Crystal  Space group  Case  Functional  Remark  CBM effective mass [m0]
LiCuGa2Se2S2  C2  -  rMS-RPBEl  -  0.20
In3GaSeS3  Pm  -  GGA-PBEsol  doubtful: it relaxed to a cell whose proportions differ from the given one's by over 8%  0.23
Na4HCl2Br  P2/m  -  r²SCAN  -  0.57
K2ZnSnSe4  I-42m  -  AM05  doubtful  0.51
RbTlAgF6  C2  -  r²SCAN  -  40.00
wolframite NiWO4  -  -  r²SCAN  -  1.02
C3H12BN  R3m  at 3 GPa  PBEsol+D3(BJ)+SOC  -  1.33
ZrSiC2  P3m1  -  GGA-PBEsol  doubtful  0.24
Tl2SCl4Br2  I4/mmm  on the lattice of Cs2SCl4Br2  HLE16  -  1.44
Sr6SbAs2Br3  C2/m  -  r²SCAN  doubtful  0.29
Li2HfF6  P-31m  -  r²SCAN  -  6.60
CdHg2ZnS4  Amm2  -  GGA-PBEsol  doubtful: the gap is so narrow that the bands may be inverted  0.05